Computed values

RuBrCl<sub>5</sub> (C2/c); r2SCAN+rVV10; Neel temperature 24 K; T<sub>MFA</sub> 35 K; Curie–Weiss temperature -24 K; magnon band width 11 meV; highest magnon speed 5.1 km s⁻¹; slowest magnon speed 3.1 km s⁻¹
CsSmSe<sub>2</sub> (R-3m); HSE (remark: 4f levels left out); computed VBM–CBM gap 2.55 eV
Ba3BP3O12 (Ibca); r2SCAN shifted to the HSE06 gap; RI at 589 nm (along a) 1.65; refractive index n<sub>b</sub> at 589 nm 1.66; refractive index for 589 nm light polarised parallel to the c-axis 1.63
Ba<sub>2</sub>FeO<sub>4</sub> (Pnma); r2SCAN+U; c-axis electron effective mass 7.5 m_e; conduction-band effective mass along b 11 m_e; a-axis electron effective mass 21 m_e